formula	symmetry	theory	result
W₄IrB₄	C2/m, no. 12	r²SCAN	magnetization M 0.00 μB/atom
Ba₂ZrTiS₆	I4/m, no. 87	HSE06, on the structure from r2SCAN+rVV10	ε∞ (HSE06) 9.56